Ca2SnO4 (space group Pbam), temperature: 300 | r²SCAN+rVV10 | c-axis lattice thermal conductivity at 300 K from the Boltzmann transport equation with r2SCAN 18.54 W/m·K
ThRu<sub>2</sub>P<sub>2</sub> (space group Pnma), temperature: 300 | DFT-r2SCAN | c-axis lattice thermal conductivity at 300 K from the Boltzmann transport equation with r2SCAN 7.29 W/m·K
BaSiAs<sub>2</sub> (space group I-42d), temperature: 300 | r²SCAN+rVV10 | c-axis lattice thermal conductivity at 300 K from the Boltzmann transport equation with r2SCAN 1.12 W/m·K